Computed values

When Pt₃Se₄ [R3̄m, rhombohedral] is calculated with r2SCAN+rVV10, the DOS at the Fermi level is 0.31 per eV per atom.

When BaTiAs₂O₈ [C2/m, monoclinic] is calculated with GGA-PBEsol, the G_H is 37.73 GPa, the E_VRH is 92.15 GPa, the ν_VRH is 0.221, the longitudinal wave velocity of the polycrystalline aggregate is 4.925 km/s and the polycrystalline transverse sound velocity is 2.947 km/s.

We ran r²SCAN on Pd₃Au₁₂In [P4/mmm, tetragonal] and found that its reflectivity at 450 nm is 53 %, its reflectivity at 550 nm is 59 %, its reflectivity at 633 nm is 67 % and its reflectivity at 650 nm is 69 %.

When SrNi2Si3 [Cmcm] is calculated with r²SCAN, the zz component of the Sr electric-field-gradient tensor in its principal axis system is -5.43 ×10²¹ V/m², the Sr quadrupolar asymmetry parameter η_Q is 0.26, the Sr quadrupolar coupling constant C_Q (absolute value) is 40.1 MHz, the Sr NQR frequency ν_NQR (highest line) is 6.64 MHz, the zz component of the Ni electric-field-gradient tensor in its principal axis system is -2.56 ×10²¹ V/m² and the Ni quadrupolar asymmetry parameter η_Q is 0.29.

We ran r2SCAN + SOC on n-type carriers in Sr₅(AsO₄)₃F [P6₃/m, hexagonal] and found that its S at carrier concentration 1e+18 cm⁻³ and T = 900 K is -539 uV/K, its S at carrier concentration 1e+19 cm⁻³ and T = 900 K is -342 uV/K and its S at carrier concentration 1e+20 cm⁻³ and T = 900 K is -161 uV/K.

When FeCoGa₂ [I4/mmm, tetragonal] is calculated with r²SCAN, the T_ord (mean field) is 917 K, the T_CW is -330 K and the fastest spin-wave speed is 110 km/s.

When the point defect Mn(V) in TiVO₃ [R3c, rhombohedral] (1 of 8 replaced) is calculated with LAK, the total spin moment per cell is 2 μ_B and the maximum local spin moment is 4.388 μ_B.

We ran r2SCAN+rVV10 on the (112̄0) surface plane of MgAlON [R3m, rhombohedral] and found that its surface energy σ is 2.09 J m⁻².

We ran GGA-PBEsol on MgLa₂PbO₆ [R3̄, rhombohedral] and found that its V/N is 13.4 Å³ per atom.

We ran SCAN on B2 TiPd [Pm3̄m, cubic] and found that its near-Fermi-level density of states (DOS, window half-width ≈ 0.2 eV) is 1.359 states/eV per atom and its average electron speed at the Fermi level is 3.823 10⁵ m/s.

When InSnP₁₄ [Pnma, orthorhombic] is calculated with r²SCAN, the average Bader charge of In is 0.89 e, the average Bader charge of Sn is 0.81 e and the average Bader charge of P is -0.12 e.

When Ca₂SiF₈ [C2/m, monoclinic] is calculated with r²SCAN, the G is 24.2 GPa, the modulus of elasticity in tension is 65.8 GPa, the Poisson's ratio (μ) is 0.36, the crystal density is 3.21 g/cm³, the bulk modulus (K) is 76.5 GPa and the universal elastic anisotropy index is 30.

When Zn₂CoF₆ [C2, monoclinic] is calculated with r2SCAN+U, the magnetic moment per atom is 0.00 μB/atom.

When SrPtSbAs [Pm, monoclinic] is calculated with r2SCAN-L, the calculated band gap is 0.00 eV.

We ran r²SCAN on RuPt₅ [Cmmm, orthorhombic] and found that its crystal density is 19.88 g/cm³, its ⟨d_NN⟩ is 2.743 Å, its cell length a is 3.890 Å, its lattice constant b is 11.84 Å, its unit-cell parameter c is 3.905 Å and its average distance from the Ru site to its 12 nearest neighbors is 2.749 Å.

When CeYAc2O6 [P21/c] is calculated with r2SCAN+U, the occupation n_5d per Ce atom is 1.2, the centre of gravity of the occupied Ce 5d states with respect to the top of the valence band is -4.96 eV, the occupation n_4f per Ce atom is 1.2, the centre of gravity of the occupied Ce 4f states with respect to the top of the valence band is -0.49 eV, the occupation n_4d per Y atom is 1.2 and the centre of gravity of the occupied Y 4d states with respect to the top of the valence band is -4.90 eV.

We ran r²SCAN on crystalline W₃TaC₄ on an a-HfO₂ substrate (remark: a learned potential made the glass) and found that its work function of the separated electrode is 3.970 eV and its ideal work of separation with unrelaxed surfaces is 1.887 J m⁻².

When CaNi₅P₂ [Immm, orthorhombic] is calculated with r²SCAN, the average volume of calcium atoms by Bader partitioning is 12.2 Å3, the average volume of nickel atoms by Bader partitioning is 12.2 Å3 and the average volume of phosphorus atoms by Bader partitioning is 14.7 Å3.

We ran r2SCAN+D4 on MgGa2S4 [C2/c] and found that its formation energy from the elements is -1.10 eV atom⁻¹.

When Be on B's site in B2CS [I-42d] (in the growth that favours it most) is calculated with r2SCAN with HSE06 band edges, the defect formation energy of the 0 charge state for E_F at the valence band edge is 2.95 eV and the defect formation energy of the -1 charge state for E_F at the valence band edge is 3.02 eV.

We ran r²SCAN on Nb₂Co₂Sn [P4/mbm, tetragonal] and found that its maximum local moment m_max is 1.06 μ_B, its magnetisation μ_0M is 0.00 T, its magnitude of the spin polarisation of the Fermi-level density of states is 0.00 % and its energy of the lowest non-ferromagnetic order relative to the ferromagnetic state is -69 meV per magnetic atom.

When electrons in stannite Cu2CdGeSe4 [I-42m] is calculated with HSE06 + SOC, the peak relaxation-time-normalized power factor at 300 K with S at least 100 μV K⁻¹ in absolute value is 1.2 ×10¹⁰ W/(m K² s), the peak relaxation-time-normalized power factor at 600 K with S at least 100 μV K⁻¹ in absolute value is 3.3 ×10¹⁰ W/(m K² s) and the peak relaxation-time-normalized power factor at 900 K with S at least 100 μV K⁻¹ in absolute value is 12 ×10¹⁰ W/(m K² s).

When Sn₆Se₃S₂ [C2/m, monoclinic] is calculated with HSE (remark: doubtful: it includes the strain energy of another functional's geometry), the Sn₆S₅–Sn₆Se₅ mixing energy (C2/m endmembers as reference) is -5.364 meV per atom.

When C13H21NO2S2 [P21] is calculated with r2SCAN+rVV10, the occupation n_2p per N atom is 3.8, the centre of gravity of the occupied N 2p states with respect to the top of the valence band is -4.47 eV, the occupation n_3p per S atom is 3.2 and the centre of gravity of the occupied S 3p states with respect to the top of the valence band is -3.77 eV.

We ran HSE on MgBeMn2Ga4Mo3O16 [P3m1] and found that its formation energy from the elements is -2.10 eV atom⁻¹.

We ran r²SCAN on the (111) surface of CaSn3 [Pm-3m] (ending in CaSn3 over CaSn3) and found that its isotropic surface stress f (tensile positive) is 0.6 N/m.

When LaGdCu2O2S2 [P4mm] is calculated with r2SCAN shifted to the HSE06 gap, the long-wavelength limit of the optical refractive index n_∞ is 2.52, the ε_∞ is 6.35, the n(589 nm) is 2.68, the double refraction at long wavelengths is 0.109, the birefringence Δn at 589 nm is 0.153 and the V_d is 11.

When Nb₂MoCo [P4/mmm, tetragonal] (+3.6% [001] uniaxial strain, lateral dimensions fixed) is calculated with HSE, the near-Fermi-level density of states (DOS, window half-width ≈ 0.2 eV) is 0.546 states/eV per atom, the DOS spin polarization near E_F is 49.14 %, the maximum local spin moment is 1.929 μ_B, the strain-induced change in total energy is 20.05 meV per atom and the σ_uniaxial (tensile > 0) is 10.66 GPa.

When the point defect Vac(V)× in TaV₂Fe₃ [P4/mmm, tetragonal] (24-atom cell, μ_i = μ_i(pure element)) is calculated with GGA-PBEsol (remark: doubtful: the cells may be in different spin or electronic states, so their differences needn't come from the stated change), the ΔE_f is 2.87 eV.

When positive charge carriers (holes) in Ba₆TeSe₂S₃ [C2/m, monoclinic] is calculated with HSE06 + SOC, the maximum power factor divided by relaxation time at 300 K is 4.9 ×10¹⁰ W/(m K² s), the maximum power factor divided by relaxation time at 600 K is 9.3 ×10¹⁰ W/(m K² s) and the maximum power factor divided by relaxation time at 900 K is 13 ×10¹⁰ W/(m K² s).

When Co₂GeO₃ [P1̄, triclinic] is calculated with r2SCAN+U, the elastic stiffness C44 is 42.3 GPa, the elastic stiffness C55 is 43.1 GPa, the elastic stiffness C66 is 35.8 GPa, the elastic stiffness C14 is 8.0 GPa, the elastic stiffness C15 is -5.0 GPa and the elastic stiffness C16 is -3.8 GPa.

We ran r²SCAN on La₂W₃O₁₂ [C2/c, monoclinic] (absolute temperature 300 K) and found that its ω at 50% κ_ph accumulation is 39 cm-1 and its ω at 90% κ_ph accumulation is 256 cm-1.